First-principles data

Formula, Symmetry, Case, Method, Remark, Result
Cr2MnAl, Immm, -, r²SCAN, -, imaginary part of the interband dielectric function at 3 eV 21; imaginary part of the interband dielectric function at 5 eV 9.5
CoFe3MnNi, P4mm, "(001) biaxial strain, ε = -0.8%", MEAM (force field), -, strain energy Es 0.559 meV/atom; mean biaxial stress (tension positive) -0.943 GPa
Cd5FeZr6, Immm, pressure: 4 GPa, r²SCAN, -, electronic DOS in a window of about ±0.4 eV centered on the Fermi energy 0.659 states/eV per atom
MnNi5, P-62m, -, r2SCAN + SOC, -, spin magnetization 1.22 T
AgAlSe4Zn2, I-42m, p-type transport, HSE06 + SOC, -, Seebeck coefficient at 300 K and a carrier concentration of 1e+18 cm⁻³ 496 μV K⁻¹; Seebeck coefficient at 300 K and a carrier concentration of 1e+19 cm⁻³ 306 μV K⁻¹; Seebeck coefficient at 300 K and a carrier concentration of 1e+20 cm⁻³ 155 μV K⁻¹; Seebeck coefficient at 300 K and a carrier concentration of 1e+21 cm⁻³ 63 μV K⁻¹
AgCo2Ni3, P4/mmm, -, r²SCAN, -, electronic DOS in a window of about ±0.4 eV centered on the Fermi energy 0.909 states/eV per atom; spin polarization around the Fermi energy -71.70 %; maximum phonon frequency at Γ (simulation cell) 271.8 cm^-1; maximum local spin moment 2.065 μB
gamma-zirconium monohydride, -, "(101) surface plane, 5.4 Å thick film", LDA, -, specific surface energy 1.84 J m⁻²
InCrCl6, C2, -, r2SCAN+U+rVV10, without LO-TO splitting, top zone-centre optical mode 347 cm^-1
Ge2N2Ti3, P63/mmc, -, r²SCAN, -, theoretical bandgap energy 0.00 eV
AsCSc3, Cmcm, -, r²SCAN, -, volume 17.3 A^3/atom
Rb2KScF6, I4/m, "(112) surface, ending in 2 F over F, from the bulk band edges", r²SCAN, -, valence band maximum below the vacuum level 8.37 eV
CdCl2-type nickel dioxide, -, p-type transport, r2SCAN+U + SOC, "The undoped crystal's own electrons and holes change the coefficient by 10 μV/K or more up to 10¹⁸ per cm³ at 900 K, and the second set's often at heavier doping and lower temperature too. Those values hang on the gap, and on giving electrons and holes the same relaxation time. HSE06 gives these bands a gap of 2.56 eV", Seebeck coefficient at 900 K and a carrier concentration of 1e+18 cm⁻³ 850 μV K⁻¹; Seebeck coefficient at 900 K and a carrier concentration of 1e+19 cm⁻³ 686 μV K⁻¹; Seebeck coefficient at 900 K and a carrier concentration of 1e+20 cm⁻³ 488 μV K⁻¹; Seebeck coefficient at 900 K and a carrier concentration of 1e+21 cm⁻³ 290 μV K⁻¹
CaO8P2Pd, P-3, -, r²SCAN, -, calcium electric field gradient (Vzz) 0.63 ×10²¹ V/m²; quadrupole asymmetry parameter for calcium 0.00; magnitude of e²qQ/h at the Ca site 0.624 MHz; highest nuclear quadrupole resonance frequency of calcium 0.134 MHz; phosphorus electric field gradient (Vzz) -2.56 ×10²¹ V/m²; quadrupole asymmetry parameter for phosphorus 0.00
Sc6PSb5, C2/m, -, HSE, doubtful: it includes the strain energy of another functional's geometry, formation energy from the elements -1.19 eV atom⁻¹
Pt3Sb, I4/mmm, -, r²SCAN, -, volumetric mass density 17.5 g/cc
AcC2, I4/mmm, -, r²SCAN, -, plasma energy ħω_p 5.58 eV; rms band velocity at the Fermi level 8.41 ×10⁵ m/s; ρλ 14.1 ×10⁻¹⁶ Ω m²; lowest free-carrier plasma energy 5.20 eV; largest principal plasma frequency 6.26 eV; ρ × λ (best axis) 11.3 ×10⁻¹⁶ Ω m²